Calculated properties

[r2SCAN] crystalline HfNbN₂/Al₂O₃ gate stack, with 4.5 interfacial O atoms per nm² (remark: a learned potential made the glass): work function of the parted electrode = 5.363 eV
[r2SCAN] Ag/HfO₂ gate stack (remark: a learned potential made the glass): work function of the parted electrode = 4.01 eV, unrelaxed work of separation = 0.515 J/m²
[r2SCAN] Hf₃Nb/ZrO₂ gate stack (remark: a learned potential made the glass): work function of the parted electrode = 3.56 eV, unrelaxed work of separation = 4.29 J/m²
[r2SCAN] crystalline TcW/HfO₂ gate stack (remark: a learned potential made the glass): work function of the parted electrode = 4.053 eV, unrelaxed work of separation = 2.664 J/m²